LaNiGe2 (space group Cmcm) by r2SCAN => volume-normalized absorption cross section of a small nanosphere in water (400–700 nm) 16 μm²/μm³, volume-normalized absorption cross section of a small nanosphere in water (700–1350 nm) 7.0 μm²/μm³
MnRh4Zn2Ge (space group No. 123) by r2SCAN => Ge 4s PDOS per atom integrated over occupied states 1.4, centre of gravity of the occupied Ge 4s states with respect to the Fermi energy -9.84 eV, Ge 4p PDOS per atom integrated over occupied states 2.9, centre of gravity of the occupied Ge 4p states with respect to the Fermi energy -4.67 eV
Mn3Fe3Co2Ni2 (space group No. 99) by MEAM (force field) (remark: without LO-TO splitting) => highest phonon wavenumber at q = 0 (without LO–TO splitting) 264 cm-1
KTlHgF6 (space group No. 149) by r²SCAN shifted to the HSE06 gap => static refractive index n(0) 1.53, electronic contribution to the dielectric constant 2.33, n(589 nm) 1.54, Δn (long-wavelength limit) 0.047, double refraction for 589 nm light 0.051, Abbe number 41
CuPdAu2Ni2Sn4 (space group No. 156), (2,2) superlattice by PET-OMat-S (machine-learned potential) => E_f -0.17 eV/atom
orthorhombic molybdenum trioxide, substitutional Ta impurity at the Mo site by HSE06 (remark: further charges may be stable) => zero-phonon line for electron capture in charge state 0 1.95 eV, Franck–Condon shift for electron capture at charge 0 1.30 eV, average vibrational quantum for electron capture by a centre of charge 0 72 meV, lower bound on the Huang–Rhys factor S for electron capture in charge state 0 18.0, classical energy barrier to non-radiative electron capture by the defect in charge state 0 0.08 eV
NaCd2ScF8 (space group No. 65) by r2SCAN => splitting of the top two valence bands 0.14 eV
AgHfGe2O7 (space group No. 5) by r²SCAN shifted to the HSE06 gap => static refractive index n(0) 2.05, electronic contribution to the dielectric constant 4.20, n(589 nm) 2.59, Δn (long-wavelength limit) 0.245, double refraction for 589 nm light 0.602, absorption threshold for vertical transitions at α = 1 μm⁻¹ 2.21 eV